DFT results

Calculations on HfSn3S6Te2 [P3m1] with rVV10 yield a volume of the conventional unit cell of 307.3 Å³, a number of atoms in the cell of 12 and a volume per atom of 25.61 Å³.